compound, symmetry, method, result
orthorhombic GaAlIn2PAs3, "Pmm2, orthorhombic", SevenNet-l3i5+D3(BJ) (machine-learned potential), unit cell volume 198.4 Å³; number of atoms in the cell 8
monoclinic GeSi4C, "Cm, monoclinic", HSE06, cell volume V (Z = 2) 204.7 Å³
orthorhombic Ta3Si5Ge8, "Pmm2, orthorhombic", PBE, cell volume V 361.1 Å³; number of atoms in the cell 16
tetragonal TiTaW2, "P4mm, tetragonal", PBEsol, volume of the unit cell (Z = 1) 64.60 Å³
WTiO4, Cmmm, PBEsol, volume of the unit cell 128.9 Å³; number of atoms in the cell 12
monoclinic Sr3Zn2P4, "C2/m, monoclinic", PBEsol, cell volume (Z = 2) 399.0 Å³
Pd2TiIn, Fm-3m, r2SCAN, unit cell volume 262.2 Å³; number of formula units Z 4
tetragonal PbSnTi2O6, "P4/mmm, tetragonal", SevenNet-0 (machine-learned potential), unit cell volume (Z = 1) 124.3 Å³
tetragonal Ti2PdSb3, "P-4m2, tetragonal", SCAN, cell volume 119.5 Å³; number of atoms in the cell 6; volume per atom 19.92 Å³